DFT results

Within r2SCAN+rVV10, monoclinic TlBeGaBr₄ (P2₁/m) is found to have a splitting of the top two valence bands of 0.19 eV.
monoclinic Cs₂Sr₂NpO₆ (C2/m) was studied in r2SCAN, where its valence-band separation Ev1 − Ev2 within the VBM spin channel equals 0.91 eV and its depth of the opposite-spin valence-band top below the VBM equals 0.82 eV.
the a-SiO₂/CdNi interface was studied in r2SCAN with HSE06 band edges (remark: a learned potential made the glass; doubtful), where its p-type SBH equals 5.419 eV.
Within HSE06, Sc2S3 (R-3) (at 1 GPa) is found to have a theoretical Eg^dir of 2.805 eV. When Sc2S3 (Fddd) at ambient pressure is measured, the band gap is 2.8 eV.
Within r2SCAN, tetragonal TaVPdAu (P4mm) is found to have a resistivity × MFP, worst axis of 57.4 ×10⁻¹⁶ Ω m².
orthorhombic MgMoTeO₆ (P2₁2₁2) was studied in r2SCAN, where its electronic contribution to the dielectric constant from r2SCAN equals 4.23.
Within r2SCAN, trigonal BaCu₃GaS₄ (P3₂21) is found to have a linear pressure coefficient of Eg of 50.4 meV/GPa, a theoretical band gap volume deformation potential of -3.60 eV, a theoretical logarithmic volume derivative of the minimum direct bandgap of -3.60 eV and a bulk modulus (K) of 71.4 GPa.
monoclinic Na₃WF₈ (C2/c) was studied in r2SCAN+U, where its me* along b equals 5.1 m_0 and its effective electron mass at 14° to the c direction equals 18 m_0.
Within HSE06, RbTl2V3F12 (R-3m) is found to have a theoretical VBM–CBM gap of 3.1 eV.
Within r2SCAN, ScTaCr4 (F-43m) is found to have a ħω_p of 3.96 eV, a square root of the mean-square Fermi velocity of 4.47 ×10⁵ m/s and a product of resistivity and mean free path of 14.7 ×10⁻¹⁶ Ω m².
N on Se's site in Mg4SnSe6 (Cc) (site 4a at 0.34 0.22 0.54) was studied in r2SCAN+rVV10 with HSE06 band edges, where its number of unpaired electrons in the +1 charge state equals 0.00, its number of unpaired electrons in the 0 charge state equals 1 and its number of unpaired electrons in the -1 charge state equals 0.00.
Within r2SCAN+rVV10, triclinic In₄Sn₃O₁₂(001) covered by fcc Au(100) is found to have a minimum distance across the interface d_min of 2.23 Å and an interface dipole potential step ΔV of -0.513 eV.
Within r2SCAN, tetragonal Al₈Si (I4/mmm) is found to have a Tc (μ* = 0.10) of 4.2 K and a Tc (μ* = 0.16) of 1.5 K.
tetragonal LaPt₂ZnGa (I-4m2) was studied in r2SCAN, where its resistivity × MFP, worst axis equals 19.6 ×10⁻¹⁶ Ω m².
orthorhombic In₅P₃S₃ (Pmm2) (calculated at 600 K) was studied in r2SCAN+rVV10, where its phonon frequency below which 50% of the heat is carried equals 38 cm-1 and its phonon frequency below which 90% of the heat is carried equals 98 cm-1.
Mg2Mo3O8 (P63mc) was studied in r2SCAN, where its valence band edge slope dE_v/dT at room temperature with fixed lattice parameters equals 0.51 meV/K, its zero-point renormalization of the valence band maximum at fixed lattice parameters equals 538 meV and its VBM renormalization at room temperature without thermal expansion equals 611 meV.
Within r2SCAN, hexagonal ScNi₅ (P6/mmm) (remark: without LO-TO splitting) is found to have a maximum zone-center phonon frequency (no LO-TO splitting) of 370 cm-1.
Within r2SCAN, C10H14AgNO6S (P21) is found to have a r2SCAN band gap without spin-orbit coupling of 2.42 eV.
A (2-1-13)-oriented surface of rhombohedral Zr₇NbMo (R3) was studied in r2SCAN, where its E_surf equals 1.7 J/m².
Within r2SCAN+rVV10, monoclinic La₆P₅S (C2/m) is found to have a modulus of rigidity (G) of 48.5 GPa, an elastic modulus of 121 GPa, a Poisson's ratio of 0.25, a theoretical density of 5.18 g/cm^3, a bulk modulus (K) of 80.2 GPa and an elastic anisotropy index Aᵁ of 0.79.
Within r2SCAN, rhombohedral Y₃Rh₄ (R-3) is found to have a σ_abs/V for a small spherical nanoparticle in water at λ = 400–700 nm of 16 μm²/μm³ and a σ_abs/V for a small spherical nanoparticle in water at λ = 700–1350 nm of 5.2 μm²/μm³.
Within r2SCAN, a (10-10)-oriented surface of hexagonal HfCrC (P-62m) (Hf termination above C) is found to have an isotropic part of the surface stress tensor (positive for tension) of 3.0 N/m.
orthorhombic Bi₂OSe₂ (Cmc2₁) was studied in r2SCAN+rVV10, where its effective mass of holes in the c direction equals 0.65 m_0, its mh* (∥ a) equals 0.65 m_0 and its mh* along b equals 0.70 m_0.
Within r2SCAN+rVV10, rhombohedral Bi₂MgTe₄ (R-3m) is found to have a modulus of rigidity (G) of 18.8 GPa, an elastic modulus of 47.1 GPa, a Poisson's ratio of 0.25, a theoretical density of 6.94 g/cm^3, a bulk modulus (K) of 30.2 GPa and an elastic anisotropy index Aᵁ of 0.89.
CH4N2S (Pmc21) (at 2 GPa) was studied in r2SCAN+D3(BJ)-ATM, where its volume per atom equals 9 Å3/atom.
crystalline AuRe on amorphous Al2O3 with 7 O/nm² between them was studied in r2SCAN with HSE06 band edges (remark: a learned potential made the glass; doubtful), where its p-type SBH equals 2.228 eV.
Within r2SCAN, monoclinic Mg₃Sc₂UN₆ (C2/m) is found to have a theoretical VBM–CBM gap of 1.6 eV.
Within r2SCAN, hexagonal BaRh₂Al₉ (P6/mmm) (remark: metallic, and in good metals electrons carry most of the heat) is found to have a bulk/shear modulus ratio of 1.46, a speed of sound (longitudinal) of 6.32 km s⁻¹, a transverse elastic wave velocity vt of 3.78 km s⁻¹, an average acoustic velocity of 4.18 km s⁻¹, a Debye temperature (ΘD) of 466 K and an amorphous limit of the lattice thermal conductivity of 1.1 W m-1 K-1.
rhombohedral Bi₂GeTe₄ (R-3m) was studied in r2SCAN+rVV10 and r2SCAN, where its Fröhlich coupling constant α for electrons equals 0.353, its binding energy of the electron polaron equals 4.9 meV, its electron effective mass including polaronic renormalisation equals 0.13 m_0, its hole Fröhlich coupling constant equals 0.421, its E_bind of the hole polaron equals 5.8 meV and its effective mass of the hole polaron equals 0.17 m_0.
Within HSE06, hole-type charge carriers in hexagonal LiPrGe (P-62m) is found to have a maximum power factor divided by relaxation time at 600 K with a Seebeck coefficient magnitude of at least 100 μV/K of 38 ×10¹⁰ W/(m K² s).
hexagonal Mg₆AgSn (P-6m2) was studied in r2SCAN, where its electric field gradient (EFG) Vzz at silver nuclei equals -0.60 ×10²¹ V/m², its EFG asymmetry (Ag) equals 0.00, its electric field gradient (EFG) Vzz at tin nuclei equals 2.80 ×10²¹ V/m² and its EFG asymmetry (Sn) equals 0.00.
NaBaAs (P-62m) was studied in SevenNet-0 (machine-learned potential), where its minimum optical phonon frequency ω_min at the Γ point (imaginary modes negative) equals 53.96 cm-1.